Calculated properties

## Ca2BrClF2 [P4mm], at 300 K
r2SCAN+rVV10 results
lattice thermal conductivity: 3.4 W/(m K)
isotopically pure lattice thermal conductivity: 3.5 W/(m K)
lattice thermal conductivity in 100 nm grains: 2.9 W/(m K)
lattice thermal diffusivity: 1.7 mm²/s
isochoric heat capacity: 2.07 MJ/(m³ K)
heat capacity weighted anharmonic linewidth percent of frequency: 2.5